We ran r2SCAN+rVV10 on Ag2ZnSiSe4 [I222] and found that its calculated band gap is 1.06 eV.

We ran optB86b-vdW on ReIr3 [P6_3/mmc] (remark: doubtful) and found that its density of states within about 0.2 eV of the Fermi level is 0.832 states/eV per atom.

When Ca2Cu3Ge5 [Ibam] is calculated with r2SCAN meta-GGA, the mean Bader charge (Ca) is 1.41 e, the mean Bader charge (Cu) is -0.24 e and the mean Bader charge (Ge) is -0.42 e.

We ran r2SCAN+U on TiNb3O2Cl7 [C2/c] and found that its effective density of valence states at 300 K is 1.2e+20 per cm³, its distance to the next valence band of its spin is 0.00 eV and its distance to the valence top of the other spin is 0.00 eV.

When a two-dimensional crystal of Sn3S4Se2 [R3] (3 layers) is calculated with HSE06+D3, the cleavage energy is 0.22 J/m2.

We ran HSE06 hybrid DFT on ZnCoAl4O8 [F-43m] and found that its largest spin moment on one atom is 2.689 μB.

We ran r2SCAN+rVV10 on Ca2InBi4 [I4/mmm] and found that its mean Bader basin volume (Ca) is 15.6 Å³, its mean Bader basin volume (In) is 27.6 Å³ and its mean Bader basin volume (Bi) is 40.6 Å³.

We ran r2SCAN+rVV10 on Tl2TcBr4Cl2 [C2/m] and found that its volume is 28.3 Å³/atom.

When K5SrTaP4 [Cc] is calculated with r2SCAN+rVV10, the mean Bader basin volume (K) is 23.1 Å³, the mean Bader basin volume (Sr) is 21.6 Å³, the mean Bader basin volume (Ta) is 16.5 Å³ and the mean Bader basin volume (P) is 43.5 Å³.

We ran r2SCAN with HSE06 band edges on an iridium-site vacancy in iridium diphosphide (IrP2) [P2_1/c] (remark: further charges may be stable) and found that its emission width at 300 K (hole capture at charge -1) is 0.20 eV.

When TiAu4(231) surface [I4/m] is calculated with r2SCAN meta-GGA, the work function is 4.88 eV.

When Im-3m Fe(100) on Pm-3m RbMnF3(100) is calculated with r2SCAN+rVV10, the shortest distance across is 2.11 Å and the interface dipole is 0.389 eV.

We ran Eliashberg theory (on r2SCAN's linear response, with PBEsol's spin-orbit correction) on YTe [P63/mmc] (spin-orbit: if heavy) and found that its superconducting temperature by isotropic Eliashberg theory is 0.2 K, its superconducting temperature by anisotropic Eliashberg theory in r2SCAN, with any correction for spin-orbit coupling is 0.2 K, its electron-phonon coupling λ is 0.39, its logarithmic mean energy of the phonons that couple in r2SCAN, with any correction for spin-orbit coupling is 10.9 meV, its Sommerfeld coefficient γ in r2SCAN, with any correction for spin-orbit coupling is 4.17 mJ/(mol K²) and its London penetration depth without defects in r2SCAN, with any correction for spin-orbit coupling is 68 nm. In experiments on YTe (Fm-3m), the superconducting temperature is 1.02 K.

When CsNaMgO2 [C2/c] is calculated with r2SCAN meta-GGA, the electron mass (at 5° from the normal to the bc plane) is 0.32 m_e, the electron mass (at 5° from c) is 0.35 m_e and the electron mass (along b) is 0.41 m_e.

We ran DFT (PBEsol) on W3Ti [Pmm2] (on the lattice of W3Mo) (remark: doubtful) and found that its density of states within about 0.2 eV of the Fermi level is 0.883 states/eV per atom.

We ran r2SCAN+rVV10 on C15H18ClNO [P21] and found that its quadrupole coupling size (N) is 4.22 MHz, its highest NQR line (N) is 3.19 MHz, its field gradient Vzz (Cl) is 36.6 ×10²¹ V/m², its field gradient's asymmetry (Cl) is 0.03, its quadrupole coupling size (Cl) is 72.3 MHz and its highest NQR line (Cl) is 36.2 MHz.

When ScPdAgZn [Imm2] is calculated with AM05, the density of states within about 0.4 eV of the Fermi level is 0.554 states/eV per atom.

When LaNiO2 [R-3m] is calculated with PBEsol+DMFT, the largest lasting moment of a d shell in the paramagnet is 1.038 μB and the largest instantaneous moment of a d shell is 1.186 μB.

When Sr3EuIrO6 [R-3c] is calculated with r2SCAN meta-GGA, the nearest neighbours (Ir–O) is 2.09 Å, the nearest neighbours (Eu–O) is 2.35 Å and the nearest neighbours (Sr–O) is 2.55 Å.

We ran optPBE-vdW on ReSn4 [I4/mmm] and found that its formation energy is 0.26 eV/atom.

When CsInGa2Cl8 [P-3] is calculated with r2SCAN+rVV10, the electron density of states mass is 0.58 m_e, the effective density of conduction states at 300 K is 1.1e+19 per cm³, the distance to the next conduction band is 0.66 eV, the hole mass is 4.7 m_e, the hole density of states mass is 9.5 m_e and the effective density of valence states at 300 K is 7.4e+20 per cm³.

We ran r2SCAN meta-GGA on SrPt2AlSi [I-4m2] and found that its mean Bader basin volume (Sr) is 17.5 Å³, its mean Bader basin volume (Pt) is 29.4 Å³, its mean Bader basin volume (Al) is 6.7 Å³ and its mean Bader basin volume (Si) is 13.6 Å³.

We ran r2SCAN meta-GGA on Sc3Hf11C13 [P2/m] and found that its magnetic moment is 0.00 μB/atom.

We ran HSE06 hybrid DFT on Li2MgO2 [P4_2/nmc] and found that its formation energy is -2.17 eV/atom.

When LaAgSeTe [R-3m] is calculated with DFT (PBEsol) (remark: doubtful: the cell is unstable against strain in DFT), the elastic constant C11 is 78.67 GPa, the elastic constant C12 is 46.29 GPa, the elastic constant C13 is 42.92 GPa, the elastic constant C33 is 72.44 GPa and the elastic constant C44 is -70.57 GPa.

We ran r2SCAN+rVV10 on Li2CaGeCl6 [C2/c] and found that its hole mass (at 13° from [10−1]) is 2.1 m_e, its hole mass (along b) is 6.0 m_e and its hole mass (at 18° from [101]) is 9.2 m_e.

When Tb3WO6(BO3) [P6_3] is calculated with r2SCAN meta-GGA, the static dielectric constant is 14.8.

When InPOS3 [P1] is calculated with MACE-MPA-0 (machine-learned potential), the lowest optical phonon at the zone centre (negative if imaginary) is 64.58 cm⁻¹.

When Hf2Ti3ZnB8 [R-3m] is calculated with r2SCAN meta-GGA, the density is 7.55 g/cm³, the energy above competing phases is 36 meV/atom, the cohesive energy is 6.50 eV/atom and the states at Fermi level is 0.14 per eV per atom.

When fluorite-type AuIn2 (+1% biaxial strain in the (110) plane, other dimensions held) is calculated with DFT-LDA (remark: without LO-TO splitting), the highest zone-center phonon is 133 cm-1.

We ran r2SCAN+rVV10 on PtGeSe4 [C2/m] (at 600 K) and found that its median speed (heat carriers along the worst direction) is 1.2 km/s and its median lifetime (heat carriers along the worst direction) is 46 ps.

We ran HSE06 hybrid DFT on substitutional carbon on the oxygen site in scheelite-type barium molybdate [I4_1/a] (remark: further charges may be stable) and found that its transition level above valence band (+4/+2) is 2.74 eV, its transition level below conduction band (+4/+2) is 2.84 eV, its transition level above valence band (+2/+1) is 3.10 eV, its transition level below conduction band (+2/+1) is 2.48 eV, its transition level above valence band (+1/0) is 3.58 eV and its transition level below conduction band (+1/0) is 2.00 eV.